Simulation summary

FeLa₆Br₁₀ (P4₁, #76) was studied in HSE, where its computed direct gap E_g^dir equals 1.24 eV and its computed fundamental gap including spin–orbit effects equals 1.24 eV.
ThLiKBr₆ (P3̄1c, #163) was studied in HSE, where its computed direct gap E_g^dir equals 5.66 eV, its computed fundamental gap including spin–orbit effects equals 5.44 eV and its computed lowest direct bandgap including spin-orbit interaction equals 5.48 eV.
Al₂PbSi₂O₈ (P3̄, #147) was studied in HSE, where its computed direct gap E_g^dir equals 5.70 eV.
AgYCaTeSe₂ (Cmcm, #63) was studied in HSE, where its computed direct gap E_g^dir equals 1.61 eV, its computed fundamental gap including spin–orbit effects equals 1.51 eV and its computed lowest direct bandgap including spin-orbit interaction equals 1.51 eV.